DFT results

| crystal | space group | case | theory | remark | result |
|---|---|---|---|---|---|
| Ta2CoAs | P21/m | - | r2SCAN | - | Co atomic magnetic moment μ(Co) 0.66 μ_B |
| Au2Ga2SeS3 | C2 | - | r2SCAN | - | refractive index for light polarized at θ = 85° from z and φ = 180° from x 2.502; n_b 2.699; refractive index for light polarized at θ = 5° from z and φ = 0° from x 3.026 |
| Y4SiPSe2 | P2/m | - | r2SCAN | - | V/N 24.2 Å³/atom |
| Ca2Mg3CdNiS7 | P1 | - | r2SCAN | - | shear modulus μ 45 GPa; Young's modulus of elasticity 113 GPa |
| stannite-type Cu2HgGeS4 | - | - | r2SCAN | - | shear modulus μ 29 GPa; Young's modulus of elasticity 77 GPa |
| calcium nickel silicide (CaNi2Si) | R-3m | - | PBEsol | - | Debye characteristic temperature from elastic data 387.9 K |
| Li3NbS2Se2 | Cmm2 | +0.8% biaxial strain parallel to (100) | HSE06 | - | electron effective mass m* 1.69 m₀ |
| zirconium chromium germanide (Zr4Cr2Ge5) | Ibam | - | r2SCAN | - | chromium electric field gradient (V_zz) 2.13 ×10²¹ V/m²; (V_xx − V_yy)/V_zz at the Cr site 0.29; magnitude of e²qQ/h at the Cr site 7.73 MHz; maximum chromium nuclear quadrupole resonance (NQR) frequency 3.92 MHz |
| cesium potassium vanadium bromide (Cs2KVBr6) | Fm-3m | alternating spin-up and spin-down (001) planes | PBEsol | - | theoretical electronic band gap 0.00 eV |
| chromium iron arsenide (CrFeAs) | P-62m | - | r2SCAN | - | maximum ρλ over the transport axes 30.2 ×10⁻¹⁶ Ω m²; transport spin polarization -31 % |
| lanthanum copper sulfide (La2CuS4) | P21/c | (1 1 -1) surface plane, outermost layer S, subsurface Cu (out of CuS), S (out of CuS), S, La, S, La and S, from the bulk band edges | r2SCAN | - | surface EA 3.16 eV |
| cubic ETO | - | - | r2SCAN | - | reflectivity at 450 nm 15 %; reflectivity at 550 nm 10 %; reflectivity at 633 nm 11 %; reflectivity at 650 nm 11 % |
| In3AsTe3 | Cm | - | HSE06+SOC | - | intrinsic Seebeck coefficient along the least conductive principal axis at 300 K -655 μV K⁻¹; intrinsic Seebeck coefficient along the least conductive principal axis at 600 K -364 μV K⁻¹; intrinsic Seebeck coefficient along the least conductive principal axis at 900 K -268 μV K⁻¹ |
| K2NaBP2 | C2/m | for T = 300 K | r²SCAN+rVV10 | - | frequency at 50% cumulative lattice thermal conductivity for 100 nm grains 56 1/cm; frequency at 90% cumulative lattice thermal conductivity for 100 nm grains 129 1/cm |
| tetragonal PbTiO3 | P4mm | Si substituting for O (1-fold site), 1 in 18 | PBEsol | - | theoretical energy gap between occupied and unoccupied states 0.083 eV |
| HoCdMnScO6 | P-1 | - | r²SCAN+U | 4f moments left out | largest atom-resolved magnetic moment 2.60 μ_B; saturation magnetization 0.00 T; lowest energy among non-FM spin configurations, referenced to FM -4 meV per magnetic atom |
| sodium copper palladium fluoride (Na2CuPdF8) | Cmmm | - | r²SCAN shifted to the HSE06 gap | - | direct-transition absorption onset at α = 1 × 10⁴ cm⁻¹ 3.75 eV; theoretical onset energy in excess of the band gap E_g 0.09 eV; direct-transition absorption onset at α = 10 × 10⁴ cm⁻¹ 3.75 eV; optical absorption coefficient for vertical transitions at a wavelength of 589 nm 0.00 per μm; ideal solar cell efficiency for a 0.5 μm thick absorber with direct absorption only 0.4 % |
| calcium silver silicide (Ca2AgSi) | P21/m | - | r2SCAN | - | electron occupation of the 4d subshell per silver atom 9.9; Ag 4d-band center vs. E_F (occupied states) -5.16 eV; electron occupation of the 3p subshell per silicon atom 4.1; Si 3p-band center vs. E_F (occupied states) -1.66 eV |
| intermetallic ScZr3Ti2 | P-62m | - | r2SCAN | The state that began with all its spins parallel has lost its moments, and lies 25 meV per spin above this order in r2SCAN, which is far less than parallel spins do in the model. So its spins don't follow the model, and none of these values can be relied on | Néel point 537 K; mean-field critical temperature 747 K; magnon band width 595 meV; maximum magnon velocity v_max 170 km s⁻¹ |
| vanadium nickel phosphide (VNiP) | Pnma | - | r2SCAN | - | shear modulus μ 106 GPa; Young's modulus of elasticity 267 GPa; transverse contraction ratio 0.25; theoretical density 6.67 g/cm^3; B 180 GPa; universal anisotropy index A^U 0.17 |
| Ba2VN3 | Cmce | K on Ba's site, site 8f at 0 0.06 0.15 | DD-RSH-CAM | further charges may be stable | (0/−) CTL above the VBM 0.56 eV; (0/−) CTL below the CBM 2.28 eV |
| strontium cerium plutonium arsenide (Sr3Ce2PuAs6) | C2/m | - | r²SCAN+rVV10 | - | m_h* along b 1.1 m₀; hole effective mass at 12° from the a axis 1.6 m₀; effective mass of holes at 12° to the ab-plane normal 1.9 m₀ |
| silver sulfite | P21/c | holes | r²SCAN+SOC | - | maximum power factor divided by relaxation time at 300 K 10 ×10¹⁰ W/(m K² s); maximum power factor divided by relaxation time at 600 K 21 ×10¹⁰ W/(m K² s); maximum power factor divided by relaxation time at 900 K 28 ×10¹⁰ W/(m K² s) |
| C2H6ClCuN7 | P21/c | - | r²SCAN+rVV10 | - | convex hull distance ΔE_hull 399 meV per atom; E_coh 3.96 eV/atom; theoretical density 2.15 g/cm^3 |